Calculated properties

According to DFT (r2SCAN), intermetallic Ni₅Zn [P6̄2m] has an energy above the convex hull of 52 meV per atom, a cohesion energy of 4.16 eV atom⁻¹, a total density of states (TDOS) at E_F of 1.34 per eV per atom, a bare Sommerfeld coefficient of 18.96 mJ/(mol K²) and a ρ of 9.15 g/cm^3. At the DFT (r2SCAN) level, Zr3BBi [Cmcm] shows an energy above the convex hull of 0.0 meV per atom, a cohesion energy of 5.71 eV atom⁻¹, a total density of states (TDOS) at E_F of 0.49 per eV per atom, a bare Sommerfeld coefficient of 5.80 mJ/(mol K²), a ρ of 8.08 g/cm^3 and a heat of formation with spin-orbit effects included of -0.586 eV atom⁻¹. According to r²SCAN+U, the thallium iron tin oxide TlFe₂SnO₆ [P1] has an energy above the convex hull of 125 meV per atom, a total density of states (TDOS) at E_F of 0.05 per eV per atom, a bare Sommerfeld coefficient of 1.1 mJ/(mol K²), a ρ of 7.46 g/cm^3 and a heat of formation with spin-orbit effects included of -1.473 eV atom⁻¹. According to DFT (r2SCAN), the ruthenium iridium telluride RuIr₂Te₆ [C2/m] has an energy above the convex hull of 16 meV per atom, a cohesion energy of 4.14 eV atom⁻¹, a total density of states (TDOS) at E_F of 0.14 per eV per atom, a bare Sommerfeld coefficient of 3.06 mJ/(mol K²), a ρ of 9.61 g/cm^3 and a heat of formation with spin-orbit effects included of -0.332 eV atom⁻¹. According to DFT (r2SCAN), Hf2CuZn3 [Fmmm] has an energy above the convex hull of 43 meV per atom, a cohesion energy of 3.73 eV atom⁻¹, a total density of states (TDOS) at E_F of 0.66 per eV per atom, a bare Sommerfeld coefficient of 9.36 mJ/(mol K²), a ρ of 10.58 g/cm^3 and a heat of formation with spin-orbit effects included of -0.228 eV atom⁻¹. At the DFT (r2SCAN) level, the strontium protactinium titanium oxide Sr₃PaTi₂O₉ [P3̄m1] shows an energy above the convex hull of 56 meV per atom, a cohesion energy of 6.55 eV atom⁻¹, a total density of states (TDOS) at E_F of 0.21 per eV per atom, a bare Sommerfeld coefficient of 7.5 mJ/(mol K²), a ρ of 5.98 g/cm^3 and a heat of formation with spin-orbit effects included of -3.442 eV atom⁻¹. At the r²SCAN+rVV10 level, PdTeI [P4₂/mmc] shows an energy above the convex hull of 0.0 meV per atom, a cohesion energy of 3.15 eV atom⁻¹, a total density of states (TDOS) at E_F of 0.31 per eV per atom, a bare Sommerfeld coefficient of 2.19 mJ/(mol K²), a ρ of 6.81 g/cm^3 and a heat of formation with spin-orbit effects included of -0.338 eV atom⁻¹. According to DFT (r2SCAN), ordered Hf₂.₅Zr₁.₅N [Ibam] has an energy above the convex hull of 117 meV per atom, a cohesion energy of 6.57 eV atom⁻¹, a total density of states (TDOS) at E_F of 0.83 per eV per atom, a bare Sommerfeld coefficient of 9.80 mJ/(mol K²), a ρ of 10.68 g/cm^3 and a heat of formation with spin-orbit effects included of -0.729 eV atom⁻¹. According to DFT (r2SCAN), Ti2MnIr2AuAl2 [P-4m2] has an energy above the convex hull of 80 meV per atom, a cohesion energy of 5.41 eV atom⁻¹, a total density of states (TDOS) at E_F of 0.30 per eV per atom, a bare Sommerfeld coefficient of 5.60 mJ/(mol K²), a ρ of 11.44 g/cm^3 and a heat of formation with spin-orbit effects included of -0.732 eV atom⁻¹. According to DFT (r2SCAN), the lanthanum indium germanide La₃In₄Ge [I4/mcm] has an energy above the convex hull of 10 meV per atom, a cohesion energy of 3.89 eV atom⁻¹, a total density of states (TDOS) at E_F of 0.72 per eV per atom, a bare Sommerfeld coefficient of 13.52 mJ/(mol K²) and a ρ of 6.87 g/cm^3. According to DFT (r2SCAN), YB₂C [Pbam] has an energy above the convex hull of 0.0 meV per atom, a cohesion energy of 6.64 eV atom⁻¹, a total density of states (TDOS) at E_F of 0.20 per eV per atom, a bare Sommerfeld coefficient of 1.92 mJ/(mol K²) and a ρ of 4.73 g/cm^3. At the r²SCAN+rVV10 level, CoTeSe2 [P21/m] shows an energy above the convex hull of 125 meV per atom, a cohesion energy of 3.37 eV atom⁻¹, a total density of states (TDOS) at E_F of 0.48 per eV per atom, a bare Sommerfeld coefficient of 4.56 mJ/(mol K²), a ρ of 6.29 g/cm^3 and a heat of formation with spin-orbit effects included of -0.150 eV atom⁻¹. At the DFT (r2SCAN) level, intermetallic Zr₅NbMn₆ [Immm] shows an energy above the convex hull of 108 meV per atom, a cohesion energy of 4.54 eV atom⁻¹, a total density of states (TDOS) at E_F of 0.84 per eV per atom, a bare Sommerfeld coefficient of 23.9 mJ/(mol K²) and a ρ of 6.57 g/cm^3. At the DFT (r2SCAN) level, Mg3NiRh2In3 [P-62m] shows an energy above the convex hull of 75 meV per atom, a cohesion energy of 3.44 eV atom⁻¹, a total density of states (TDOS) at E_F of 0.41 per eV per atom, a bare Sommerfeld coefficient of 8.73 mJ/(mol K²) and a ρ of 7.24 g/cm^3. At the r²SCAN+rVV10 level, the rubidium plutonium bromide Rb₂PuBr₄ [C2/m] shows an energy above the convex hull of 21 meV per atom, a cohesion energy of 3.52 eV atom⁻¹, a total density of states (TDOS) at E_F of 0.09 per eV per atom, a bare Sommerfeld coefficient of 1.54 mJ/(mol K²), a ρ of 4.91 g/cm^3 and a heat of formation with spin-orbit effects included of -1.853 eV atom⁻¹. According to DFT (r2SCAN), the lanthanum iridium boride LaIr₃B₂ [P6/mmm] has an energy above the convex hull of 41 meV per atom, a cohesion energy of 6.99 eV atom⁻¹, a total density of states (TDOS) at E_F of 0.31 per eV per atom, a bare Sommerfeld coefficient of 4.38 mJ/(mol K²), a ρ of 14.7 g/cm^3 and a heat of formation with spin-orbit effects included of -0.686 eV atom⁻¹. According to DFT (r2SCAN), YMnCoSi2 [I-4m2] has an energy above the convex hull of 22 meV per atom, a cohesion energy of 4.96 eV atom⁻¹, a total density of states (TDOS) at E_F of 0.52 per eV per atom, a bare Sommerfeld coefficient of 6.15 mJ/(mol K²) and a ρ of 5.59 g/cm^3. At the r²SCAN+rVV10 level, intermetallic TiCuBi [Pmma] shows an energy above the convex hull of 83 meV per atom, a cohesion energy of 3.96 eV atom⁻¹, a total density of states (TDOS) at E_F of 0.53 per eV per atom, a bare Sommerfeld coefficient of 3.75 mJ/(mol K²), a ρ of 8.57 g/cm^3 and a heat of formation with spin-orbit effects included of -0.076 eV atom⁻¹. At the DFT (r2SCAN) level, intermetallic In₂Ga₉Al [P4/mmm] shows an energy above the convex hull of 112 meV per atom, a cohesion energy of 2.72 eV atom⁻¹, a total density of states (TDOS) at E_F of 0.41 per eV per atom, a bare Sommerfeld coefficient of 11.6 mJ/(mol K²) and a ρ of 6.27 g/cm^3. According to DFT (r2SCAN), PaFeAsN [P4/nmm] has an energy above the convex hull of 0.0 meV per atom, a cohesion energy of 5.94 eV atom⁻¹, a total density of states (TDOS) at E_F of 0.20 per eV per atom, a bare Sommerfeld coefficient of 1.92 mJ/(mol K²), a ρ of 9.84 g/cm^3 and a heat of formation with spin-orbit effects included of -1.276 eV atom⁻¹. According to DFT (r2SCAN), the silver bismuth antimonide Ag₄BiSb [F4̄3m] has an energy above the convex hull of 154 meV per atom, a cohesion energy of 2.57 eV atom⁻¹, a total density of states (TDOS) at E_F of 0.31 per eV per atom, a bare Sommerfeld coefficient of 4.44 mJ/(mol K²), a ρ of 9.93 g/cm^3 and a heat of formation with spin-orbit effects included of 0.158 eV atom⁻¹. According to DFT (r2SCAN), MgPd5Au6 [Immm] has an energy above the convex hull of 2 meV per atom, a cohesion energy of 3.82 eV atom⁻¹, a total density of states (TDOS) at E_F of 0.31 per eV per atom, a bare Sommerfeld coefficient of 8.8 mJ/(mol K²), a ρ of 14.79 g/cm^3 and a heat of formation with spin-orbit effects included of -0.266 eV atom⁻¹. According to DFT (r2SCAN), the nickel tin antimonide Ni₁₅SnSb₄ [P4/mmm] has an energy above the convex hull of 29 meV per atom, a cohesion energy of 4.26 eV atom⁻¹, a total density of states (TDOS) at E_F of 0.82 per eV per atom, a bare Sommerfeld coefficient of 38.8 mJ/(mol K²), a ρ of 9.82 g/cm^3 and a heat of formation with spin-orbit effects included of -0.096 eV atom⁻¹. According to DFT (r2SCAN), intermetallic Sc₅MgNi₄ [P4/mmm] has an energy above the convex hull of 5 meV per atom, a cohesion energy of 4.43 eV atom⁻¹, a total density of states (TDOS) at E_F of 0.67 per eV per atom, a bare Sommerfeld coefficient of 15.8 mJ/(mol K²) and a ρ of 4.66 g/cm^3. At the r²SCAN+rVV10 level, In3Ga2Bi4 [C2/m] shows an energy above the convex hull of 92 meV per atom, a cohesion energy of 2.62 eV atom⁻¹, a total density of states (TDOS) at E_F of 0.43 per eV per atom, a bare Sommerfeld coefficient of 9.09 mJ/(mol K²), a ρ of 8.70 g/cm^3 and a heat of formation with spin-orbit effects included of 0.065 eV atom⁻¹. According to DFT (r2SCAN), ordered LaIn₀.₂Al₀.₈ [P4/mmm] has an energy above the convex hull of 73 meV per atom, a cohesion energy of 4.07 eV atom⁻¹, a total density of states (TDOS) at E_F of 0.30 per eV per atom, a bare Sommerfeld coefficient of 1.42 mJ/(mol K²) and a ρ of 5.37 g/cm^3. At the DFT (r2SCAN) level, intermetallic W₅Ir₆Pt [Immm] shows an energy above the convex hull of 67 meV per atom, a cohesion energy of 7.62 eV atom⁻¹, a total density of states (TDOS) at E_F of 0.48 per eV per atom, a bare Sommerfeld coefficient of 13.6 mJ/(mol K²), a ρ of 21.13 g/cm^3 and a heat of formation with spin-orbit effects included of -0.255 eV atom⁻¹. According to DFT (r2SCAN), TiV2Pd8 [C2/m] has an energy above the convex hull of 45 meV per atom, a cohesion energy of 4.64 eV atom⁻¹, a total density of states (TDOS) at E_F of 0.76 per eV per atom, a bare Sommerfeld coefficient of 19.7 mJ/(mol K²) and a ρ of 10.27 g/cm^3. According to DFT (r2SCAN), the lanthanum ruthenium palladium germanide LaRuPdGe₂ [I4̄m2] has an energy above the convex hull of 43 meV per atom, a cohesion energy of 5.19 eV atom⁻¹, a total density of states (TDOS) at E_F of 0.48 per eV per atom, a bare Sommerfeld coefficient of 5.60 mJ/(mol K²) and a ρ of 8.60 g/cm^3. According to DFT (r2SCAN), the palladium tin telluride Pd₅SnTe [P4/mmm] has an energy above the convex hull of 38 meV per atom, a cohesion energy of 4.11 eV atom⁻¹, a total density of states (TDOS) at E_F of 0.63 per eV per atom, a bare Sommerfeld coefficient of 10.36 mJ/(mol K²), a ρ of 10.45 g/cm^3 and a heat of formation with spin-orbit effects included of -0.385 eV atom⁻¹. At the DFT (r2SCAN) level, intermetallic La₂ScHfPt₂ [Ibam] shows an energy above the convex hull of 0.0 meV per atom, a cohesion energy of 5.90 eV atom⁻¹, a total density of states (TDOS) at E_F of 0.95 per eV per atom, a bare Sommerfeld coefficient of 13.44 mJ/(mol K²), a ρ of 9.80 g/cm^3 and a heat of formation with spin-orbit effects included of -0.963 eV atom⁻¹. According to DFT (r2SCAN), the iron germanide FeGe₃ [P1̄] has an energy above the convex hull of 277 meV per atom, a cohesion energy of 3.82 eV atom⁻¹, a total density of states (TDOS) at E_F of 0.24 per eV per atom, a bare Sommerfeld coefficient of 2.28 mJ/(mol K²) and a ρ of 7.17 g/cm^3.